Within r2SCAN, LuCoSi (space group Pnma) is found to have an energy of formation of -0.7 eV per atom.